Cd3 Se5 Sn1 Zn1 (R3m) by PET-OMat-S (machine-learned potential) -> volume of the conventional unit cell (hexagonal axes) 709.8 Å³, number of atoms in the cell 30